First-principles data

According to r²SCAN, amorphous Ga0.8Zr0.2O1.6 on 4H-SiC (remark: a learned potential made the glass) has a ρ (insulator) of 4.921 g/cm^3 and a gate dielectric optical permittivity ε_opt of 3.559.

According to r²SCAN, YRuAsO (space group P4/nmm) has an average Bader volume of Y of 13.6 Å³, an average Bader volume of Ru of 17.9 Å³, an average Bader volume of As of 20.8 Å³ and an average Bader volume of O of 13.2 Å³.

According to r²SCAN, TlSr2BiO6 (space group C2/m) has a volume per atom of 14.9 Å^3/atom.

According to r2SCAN shifted to the HSE06 gap, RbNa7Co2O6 (space group C2/m) has a long-wavelength index of refraction of 1.74, an optical dielectric constant of 3.04, a refractive index at a wavelength of 589 nm of 1.81, a double refraction at long wavelengths of 0.025, a Δn(589 nm) of 0.024 and an E_onset (direct absorption, α = 1/μm) of 3.06 eV.

At the r2SCAN+rVV10 level, I4/mmm KrF2(101) on P-3m1 CaZn2P2(10-11) shows an ideal work of separation (W_sep) of 5.40 J m⁻², a minimum atom–atom distance between film and substrate of 1.60 Å and an interface dipole potential of 4.49 eV.

According to r2SCAN+U, YMnF5 (space group C2/c) has an average Bader charge of Y of 2.41 e, an average Bader charge of Mn of 1.67 e and an average Bader charge of F of -0.82 e.

At the r²SCAN level, CaCo2GeP (space group I4mm) shows a d_NN(Co–P) of 2.20 Å, a d_NN(Co–Ge) of 2.32 Å and a d_NN(Ca–Ge) of 3.05 Å.

According to HSE06, H on N's site in amorphous Si4O5N2 (mean over sites) (remark: this method missed its lab check in oxides; a learned potential made the glass; HSE06 spreads holes too much in silica) has a vertical transition level (+2 → +1) relative to the valence band maximum of 3.89 eV, an E_CBM − ε_vert(+2→+1) of 1.53 eV, a vertical transition level (+1 → 0) relative to the valence band maximum of 4.10 eV and an E_CBM − ε_vert(+1→0) of 1.26 eV.